Simulation summary

[r2SCAN with spin–orbit coupling] Ag2Ba2PSb in P-6m2 (remark: The undoped crystal's own electrons and holes change the coefficient by 10 μV/K or more up to 10¹⁸ per cm³ at 300 K, up to 10¹⁹ at 600 K and up to 10²⁰ at 900 K, and the second set's often at heavier doping and lower temperature too. Those values hang on the gap, and on giving electrons and holes the same relaxation time. r2SCAN usually makes a gap too narrow. HSE06 gives these bands a gap of 0.38 eV): undoped Seebeck coefficient (300 K) = 46 μV/K, undoped Seebeck coefficient (600 K) = 7 μV/K, undoped Seebeck coefficient (900 K) = 8 μV/K
[HSE06 with spin–orbit coupling] LaO11Sr2Ta3 in Immm, conduction-band electrons: Seebeck coefficient at 300 K (doping 1e+18 per cm³) = -557 μV/K, Seebeck coefficient at 300 K (doping 1e+19 per cm³) = -361 μV/K, Seebeck coefficient at 300 K (doping 1e+20 per cm³) = -183 μV/K, Seebeck coefficient at 300 K (doping 1e+21 per cm³) = -59 μV/K
[r2SCAN meta-GGA] CuLaRuY in F-43m: nearest neighbours (La–Cu) = 3.04 Å, nearest neighbours (Y–Ru) = 3.04 Å
[r2SCAN+rVV10] GaNaSe4Si in Cmcm: mean Bader charge (Na) = 0.86 e, mean Bader charge (Ga) = 1.12 e, mean Bader charge (Si) = 2.27 e, mean Bader charge (Se) = -1.06 e
[r2SCAN meta-GGA] CdLi2Sb in Fm-3m: shear modulus = 9.6 GPa, Young's modulus = 26.7 GPa, Poisson ratio = 0.39, density = 5.32 g/cm³, hydrostatic bulk modulus = 38.8 GPa, universal anisotropy index = 51
[r2SCAN+SOC] Cu2S2SnTe2Zn in Fmm2, at 4 GPa: volume = 22.7 Å³ per atom
[r2SCAN meta-GGA] GaNi12Ti3 in P-6m2: formation energy = -0.41 eV per atom
[r2SCAN meta-GGA] Cu2Fe in I4/mmm: permittivity at 633 nm (ε1) = -4.7, permittivity at 633 nm (ε2) = 10